First-principles data

We ran DFT-PBEsol on Cs2SnI6 (Fm-3m) and found that its volume of the conventional unit cell (36 atoms) is 1543 Å³ and its volume per atom is 42.87 Å³. When MgAg2 (Cmcm) is calculated with EAM (force field), the volume of the conventional unit cell (12 atoms) is 224.3 Å³. We ran r2SCAN+rVV10 on monoclinic Ba2AsN2 (C2/m, monoclinic) and found that its unit-cell volume (10 atoms) is 271.5 Å³. We ran DFT (LDA) on YO2 (C2/m) and found that its volume of the unit cell is 145.8 Å³ and its number of atoms in the cell is 12. We ran DFT (r2SCAN) on tetragonal CaBiO2At (I4mm, tetragonal) and found that its conventional cell volume is 223.0 Å³ and its number of formula units Z is 2. When MgZn2P2 (P-3m1) is calculated with LAK, the cell volume V is 88.50 Å³ and the number of atoms in the cell is 5. When tetragonal B3N2P (I-4m2, tetragonal) is calculated with PET-OMat-S (machine-learned potential), the volume of the conventional unit cell (12 atoms) is 92.19 Å³ and the volume per atom is 7.683 Å³. When K2AuTaSe4 (Fddd) is calculated with r2SCAN+rVV10, the cell volume is 1879 Å³ and the number of formula units Z is 8.